{"compound": "monoclinic Sc-Zn-Al compound Sc₃Zn₂Al₄", "space_group": "C2/m, monoclinic", "method": "r2SCAN", "permittivity at 633 nm (ε1)": 0.71, "permittivity at 633 nm (ε2)": 16}
{"compound": "triclinic palladium platinum phosphide (Pd₂Pt₅P₂)", "space_group": "P1̄, triclinic", "method": "r2SCAN", "permittivity at 633 nm (ε1)": -3.3, "permittivity at 633 nm (ε2)": 22}
{"compound": "rhombohedral scandium hafnium zirconium nitride (Sc₄HfZr₃N₈)", "space_group": "R3̄m, rhombohedral", "method": "r2SCAN", "permittivity at 633 nm (ε1)": -4.7, "permittivity at 633 nm (ε2)": 1.0}
{"compound": "tetragonal Ti-Re-Rh compound Ti₅Re₄Rh", "space_group": "P4/mmm, tetragonal", "method": "r2SCAN", "permittivity at 633 nm (ε1)": 3.7, "permittivity at 633 nm (ε2)": 22}
{"compound": "ScZr6Co2", "space_group": "Immm", "method": "r2SCAN", "permittivity at 633 nm (ε1)": -1.9, "permittivity at 633 nm (ε2)": 22}
{"compound": "tetragonal Sr-Ga compound SrGa₆", "space_group": "P4/mmm, tetragonal", "method": "r2SCAN", "permittivity at 633 nm (ε1)": -3.7, "permittivity at 633 nm (ε2)": 31}
{"compound": "tetragonal Y-Cu-Ga compound Y₂Cu₃Ga₅", "space_group": "P4̄m2, tetragonal", "method": "r2SCAN", "permittivity at 633 nm (ε1)": -2.1, "permittivity at 633 nm (ε2)": 17}
{"compound": "LaYGaAl", "space_group": "F-43m", "method": "r2SCAN", "permittivity at 633 nm (ε1)": -5.8, "permittivity at 633 nm (ε2)": 28}
{"compound": "cubic La-Pt-Bi compound LaPt₄Bi₁₂", "space_group": "Im3̄, cubic", "method": "r2SCAN+rVV10", "permittivity at 633 nm (ε1)": -6.4, "permittivity at 633 nm (ε2)": 24}
{"compound": "tetragonal Mg-Pt-Bi compound Mg₂Pt₉Bi", "space_group": "P4/mmm, tetragonal", "method": "r2SCAN", "permittivity at 633 nm (ε1)": -2.1, "permittivity at 633 nm (ε2)": 37}
{"compound": "hexagonal scandium iridium gallium germanide (Sc₃IrGa₃Ge₂)", "space_group": "P6̄2m, hexagonal", "method": "r2SCAN", "permittivity at 633 nm (ε1)": 16, "permittivity at 633 nm (ε2)": 21}
{"compound": "hexagonal praseodymium titanium antimonide (Pr₃TiSb₅)", "space_group": "P6₃/mcm, hexagonal", "method": "r2SCAN+rVV10", "permittivity at 633 nm (ε1)": 5.5, "permittivity at 633 nm (ε2)": 22}